Computed values

formula	symmetry	functional	result
CrMn3O8	C2/m	PBE	unit cell volume (24 atoms) 226.8 Å³
Ta3O6N	Cm	r²SCAN+rVV10	unit cell volume (Z = 6) 821.4 Å³
Ti3Co2H10 (titanium cobalt hydride)	I4/mmm	r²SCAN	unit cell volume 193.5 Å³; number of formula units Z 2
W3Te5Se	Cm	r²SCAN+rVV10	unit cell volume 452.4 Å³; number of atoms in the cell 18
Zr4InSiN2	P-6m2	vdW-DF3-opt2	unit cell volume (8 atoms) 131.1 Å³
CaSc2Po4	P2/m	r²SCAN+rVV10	unit cell volume (Z = 1) 233.9 Å³
eta-AuSn4	Ccce	PET-OMAD-S (machine-learned potential)	unit cell volume (Z = 4) 495.9 Å³; volume per atom 24.79 Å³
intermetallic Mn3Fe4Co	I4/mmm	r²SCAN	unit cell volume (16 atoms) 191.4 Å³
GeSi7	R3	PBE	unit cell volume (hexagonal axes) 451.5 Å³; number of formula units Z 3
Li3Tm2Ir	P4/mmm	PBE	unit cell volume 129.9 Å³; number of formula units Z 1
orthorhombic GeS	Pnma	optB88-vdW	unit cell volume 173.4 Å³; number of atoms in the cell 8
WSeO6	P4/mmm	PET-OMat-S (machine-learned potential)	unit cell volume (Z = 1) 108.4 Å³; volume per atom 13.55 Å³
Ge6AsNO8F6	R3	r²SCAN+rVV10	unit cell volume (hexagonal axes) 983.5 Å³; number of formula units Z 3
intermetallic TaRu3Zn2	P4/mmm	PBEsol	unit cell volume (6 atoms) 83.78 Å³
YRh2Pb	Fm-3m	r²SCAN	unit cell volume (16 atoms) 300.5 Å³
TaGeSi	P4mm	LDA	unit cell volume 178.4 Å³; number of formula units Z 4